(101)-oriented AuNb8 surface (I4/mmm), 12.7 Å film by r²SCAN+SOC (remark: doubtful: it includes the strain energy of another functional's geometry) → surface energy 2.50 J/m²
(110)-oriented Pd4S surface (P-421c) by r2SCAN meta-GGA → surface energy 1.24 J/m²
(010)-oriented AgCuNiSn surface (P21/m), 6.5 Å film by MACE-MPA-0 (machine-learned potential) → surface energy 0.84 J/m²
Ta2PtSe7 (C2/m), (100) surface, ending in Se over Se and Se by r²SCAN+rVV10 → surface energy 0.19 J/m²
(110)-oriented Ni5Pt surface (P4/mmm), 10.9 Å film by PET-OMat-S (machine-learned potential) → surface energy 2.18 J/m²
(401)-oriented In3S5Tl surface (C2/m) by r2SCAN meta-GGA → surface energy 0.35 J/m²
(001)-oriented O4ReSr2 surface (P4/n) by r2SCAN meta-GGA → surface energy 0.72 J/m²
GeSe2 (Ibam), (010) surface, ending in Se over Ge by r²SCAN+rVV10 → surface energy 0.14 J/m²
(210)-oriented GeNiTi surface (Pnma), no spin by r2SCAN meta-GGA → surface energy 1.88 J/m²
(001)-oriented CNa2O3 surface (C2/m), terminated by half a layer of Na over 2 O by r2SCAN meta-GGA → surface energy 0.36 J/m²
ThCr2Ge2 (I4/mmm), (112) surface by GGA-PBEsol → surface energy 1.64 J/m²
(001)-oriented La2O7Pb4 surface (P-1) by r2SCAN meta-GGA → surface energy 0.05 J/m²